Within r2SCAN with HSE06 band edges, F on the O site (F_O) in X1-yttrium oxyorthosilicate (site 4e at 0.11 0.12 0.94, in the growth that favours it most) (remark: further charges may be stable) is found to have a defect formation energy of the +1 charge state for E_F at the valence band edge of -3.69 eV, a defect formation energy of the 0 charge state for E_F at the valence band edge of 1.87 eV and a defect formation energy of the -1 charge state for E_F at the valence band edge of 8.55 eV.
Within r2SCAN+rVV10 with HSE06 band edges, an In-on-Si antisite defect (In_Si) in Li2In2SiSe6 in Cc, monoclinic (in the growth that favours it most) is found to have a defect formation energy of the +1 charge state for E_F at the valence band edge of 1.25 eV, a defect formation energy of the 0 charge state for E_F at the valence band edge of 1.82 eV and a defect formation energy of the -1 charge state for E_F at the valence band edge of 2.46 eV.
Within r2SCAN+rVV10 with HSE06 band edges, Fe on In's site in BaIn2Se4 in Fddd (site 32h at 0.09 0.3 0.25, in the growth that favours it most) (remark: further charges may be stable) is found to have a defect formation energy of the +2 charge state for E_F at the valence band edge of 0.71 eV, a defect formation energy of the +1 charge state for E_F at the valence band edge of 0.18 eV, a defect formation energy of the 0 charge state for E_F at the valence band edge of 0.36 eV, a defect formation energy of the -1 charge state for E_F at the valence band edge of 2.16 eV and a defect formation energy of the -2 charge state for E_F at the valence band edge of 5.38 eV.
Within r2SCAN with HSE06 band edges, Sb on Te's site in CaTe2O5 in P21/c (site 4e at 0.35 0.14 0.49, in the growth that favours it most) is found to have a defect formation energy of the +1 charge state for E_F at the valence band edge of 0.10 eV, a defect formation energy of the 0 charge state for E_F at the valence band edge of 1.51 eV and a defect formation energy of the -1 charge state for E_F at the valence band edge of 3.22 eV.